DFT results

[DFT (r2SCAN)] (100) Mg3Mo2Al18 surface in #227, top layer 2 Al, then MgAl4: work function = 4.45 eV
[DFT (r2SCAN)] Sc6CP2Se3 in C2/m, (001) surface, ending in Sc over Se: work function = 3.79 eV
[DFT (r2SCAN)] (311) Ca2Sc5O9 surface in #12: work function = 2.60 eV
[DFT (PBEsol)] (010) TaNiGe surface in #62, film 5.6 angstroms in thickness: work function = 4.76 eV